First-principles data

crystal & symmetry & method & pressure coefficient of the band gap dE_g/dP [meV/GPa] & calculated dE_g/d ln V [eV] & calculated hydrostatic deformation potential of the lowest direct gap (dE/d ln V) [eV] & bulk modulus [GPa] \\
\hline
Cd$_{4}$OS$_{3}$ & Pmn2$_{1}$, orthorhombic & DFT (r2SCAN) & 25.3 & -1.76 & -1.76 & 69.6 \\
C$_{11}$H$_{10}$N$_{4}$O$_{3}$ & P$\bar{1}$, triclinic & r2SCAN+rVV10 & -31.2 & 0.46 & 0.30 & 14.6 \\